Calculations on BaSbAs2 (C2/m) with r²SCAN+rVV10 yield a ΔEf of -0.78 eV/atom.
Calculations on a random alloy of GdTi0.625Al0.375O3 (Pnma) with r²SCAN+U yield a mixing energy of 16.4 meV per atom, a mixing enthalpy interaction parameter of 0.350 eV per shared site, a net spin moment ms of 1.28 Bohr magnetons per atom, a theoretical density of 7.18 g/cm3 and a volume in excess of the Vegard's law prediction of 0.6 %.
With r2SCAN meta-GGA, we obtain for YPd2Au (P4/mmm) a computed band gap with SOC of 0.00 eV.
With r2SCAN meta-GGA, we obtain for YPd5In2 (I4/mmm) (remark: metallic, and in good metals electrons carry most of the heat) a ratio of bulk to shear moduli (K/G) of 2.65, a longitudinal sound velocity of 4.45 km s⁻¹, a transverse acoustic velocity of 2.23 km s⁻¹, an average sound velocity of 2.50 km s⁻¹, a θD of 288 K and a minimal lattice thermal conductivity (k_min) of 0.74 W/(m·K).